DFT results

At the r²SCAN+rVV10 level, SrBi$_2$O$_4$(100) [C2/m] grown on strontium metatantalate (001) [Pnma] shows an interfacial work of separation of 0.810 J/m^2, a shortest film–substrate distance of 1.92 Å and an interface dipole (ID) of -1.75 eV.
At the r²SCAN + SOC level, electron transport in trigonal CdO$_6$Sb$_2$ (P$\bar{3}$1m, No. 162) shows a Seebeck coefficient (1e+18 cm⁻³ doping, 300 K) of -325 μV/K, a Seebeck coefficient (1e+19 cm⁻³ doping, 300 K) of -145 μV/K and a Seebeck coefficient (1e+20 cm⁻³ doping, 300 K) of -39 μV/K.
At the r²SCAN level, HfRh2P2 (P-3m1) shows a phosphorus electric field gradient (V$_{zz}$) of 0.04 ×10²¹ V/m².
At the G0W0 from r²SCAN level, rhombohedral HfLiMgNbO$_6$ (R3, No. 146) shows a computed E$_g$,dir − E$_g$ (G0W0, no excitonic effects) of 0.03 eV.
According to r²SCAN, tin-119 Mössbauer spectra of hexagonal Co$_3$LaSn$_2$ (P6$_3$/mmc, No. 194) has a Sn Mössbauer isomer shift with respect to CaSnO$_3$ or SnO$_2$ of 1.76 mm/s, a quadrupole splitting (QS) at the Sn site of 0.41 mm/s, a tin electric field gradient (V$_{zz}$) of -4.93 ×10²¹ V/m² and a Sn quadrupolar asymmetry parameter η$_Q$ of 0.00.
At the GGA-PBEsol level, the neutral point defect Vac$_{\mathrm{In}}$ (site 1 of 4) in monoclinic AsGa$_2$In$_4$P$_5$ (Pm, No. 6) (calculated in a cell of 24 atoms) (remark: doubtful: the moment doesn't fit the electron count, so bands are partly filled on this k-mesh) shows a total magnetization of the cell of 0.713 Bohr magnetons and a maximum atom-resolved spin moment of 0.182 Bohr magnetons.
At the GGA-PBEsol level, Sc4ZrFe5 (P4/mmm) shows an atomic volume of 14.8 Å³ per atom.
According to r²SCAN+rVV10, γ-Cl$_2$Zn has an E$_f$ of -1.42 eV atom⁻¹. In experiments on Cl2Zn (phase not stated), the formation enthalpy is -415.05 kJ/mol (298.15 K).
At the r²SCAN+U level, tetragonal Mg$_{30}$NbNiO$_{32}$ (P4/mmm, No. 123) shows an energy above the hull (EAH) of 74 meV/atom and a mass per unit volume of 3.84 g/cm3.
At the r²SCAN level, SrCaAu10 (Pmmm) shows an average QTAIM atomic volume of Sr of 18.9 Å^3, an average QTAIM atomic volume of Ca of 14.9 Å^3 and an average QTAIM atomic volume of Au of 21.8 Å^3.
According to r²SCAN, orthorhombic IrZn$_3$ (Pmmn, No. 59) has a compression modulus of 154 GPa.
According to r²SCAN+U, Ba10MgMn6O24F2 (P1) has a μ_0M_s of 0.22 T.
At the r²SCAN level, monoclinic As$_2$AuBi$_2$Hg (Pm, No. 6) (remark: doubtful: this method may have relaxed the cell to another structure than the given one) shows a softest optical mode frequency at q = 0 (negative if unstable) of 33.30 cm⁻¹.
At the GGA-PBEsol level, Heusler Co$_2$MnSb shows a DOS near E$_F$ (about ±0.2 eV) of 0.756 states/eV per atom, an average Fermi velocity of 2.669 10⁵ m/s, a spin polarization near E$_F$ of -42.46 % and a maximum atom-resolved spin moment of 3.406 Bohr magnetons.
At the r²SCAN+rVV10 level, triclinic C$_5$H$_{10}$N$_7$NaO$_2$(011) surface (P$\bar{1}$, No. 2) (top layer H (out of NaC$_3$H$_2$N), then H (out of CH$_2$), H (out of HN), CO (out of CNO), N, H, N (out of CNO), N (out of HN), CH (out of CH$_2$), NaC$_3$HN (out of NaC$_3$H$_2$N) and HN, from the bulk band edges) shows a surface electron affinity of 1.78 eV.
At the r²SCAN level, tetragonal F$_{11}$LiRaZr$_2$ (I4/m, No. 87) shows an energy above the hull (EAH) of 0.0 meV/atom, an E$_{coh}$ of 5.62 eV atom⁻¹, a mass per unit volume of 5.33 g/cm3 and a formation enthalpy with spin-orbit coupling of -4.010 eV atom⁻¹.
At the r²SCAN+rVV10 level, a-Si$_{0.5}$La$_{0.39}$Zr$_{0.11}$O$_{1.313}$N$_{0.328}$ (remark: a learned potential made the glass) shows a site-averaged La Born charge of 4.08 e, a site-averaged N Born charge of -2.51 e, a site-averaged O Born charge of -2.17 e, a site-averaged Si Born charge of 3.20 e and a site-averaged Zr Born charge of 4.49 e.
According to r²SCAN+rVV10 with HSE06 band edges, the point defect Vac$_{\mathrm{H}}$ in monoclinic C$_{12}$H$_{10}$MgO$_5$S (C2/c, No. 15) (8f site at (0.19, 0.31, 0.2)) has a zero-phonon transition energy for hole capture by the q = -1 defect of 2.96 eV, an E$_{rel}$ (h⁺ capture at q = -1) of 0.76 eV, an average phonon energy for hole capture in charge state -1 of 107 meV, a classical barrier for nonradiative hole capture in charge state -1 of 1.59 eV, a luminescence peak if a centre of charge -1 captures a hole radiatively of 2.20 eV and an emission linewidth at 300 K for hole capture by the -1 charge state of 0.68 eV.
At the r²SCAN + SOC level, hexagonal As$_2$CaGa$_2$ (P6$_3$/mmc, No. 194) (remark: The undoped crystal's own electrons and holes change the coefficient by 10 μV/K or more up to 10¹⁸ per cm³ at 600 K and up to 10¹⁹ at 900 K, and the second set's often at heavier doping and lower temperature too. Those values hang on the gap, and on giving electrons and holes the same relaxation time. r2SCAN usually makes a gap too narrow. HSE06 gives these bands a gap of 0.47 eV) shows a relaxation-time-normalized electrical conductivity of the undoped crystal at 300 K of 0.010 ×10¹⁸ per Ω m s, a relaxation-time-normalized electrical conductivity of the undoped crystal at 600 K of 0.32 ×10¹⁸ per Ω m s and a relaxation-time-normalized electrical conductivity of the undoped crystal at 900 K of 1.3 ×10¹⁸ per Ω m s.
At the r²SCAN with HSE06 band edges level, Al on Si's site in 2H-SiC (P63mc) shows a (0/−) thermodynamic transition level above the valence band edge of 0.16 eV and a (0/−) thermodynamic transition level below the conduction band edge of 3.00 eV. In the lab, SiC (phase not stated) shows a defect level above the valence band of 0.28 eV (for Al, acceptor, optical ionization energy, first of three centers, photoionization) and a defect level above the valence band of 220 meV (for Al, acceptor, approximate activation energy).
At the r²SCAN level, the (101) surface of ZrCoCu (Imma) (remark: perhaps lowered by a distortion) shows a surface energy σ of 2.04 J/m^2.
At the r²SCAN level, rhombohedral PtRh$_2$Y (R$\bar{3}$m, No. 166) shows a shear modulus of 74.1 GPa, a modulus of elasticity in tension of 196 GPa, a Poisson ratio (ν) of 0.32, a mass per unit volume of 11.7 g/cm3, an incompressibility K of 186 GPa and an A^U of 0.51.
At the HSE06 level, monoclinic AgAlCdS$_3$ (Cm, No. 8) shows a computed electronic band gap of 2.01 eV.
According to r²SCAN+rVV10, monoclinic Bi$_2$Pd$_4$Sr$_3$ (C2/m, No. 12) has a real dielectric function ε$_1$(633 nm) of -1.5 and an imaginary permittivity ε″ at 633 nm of 17.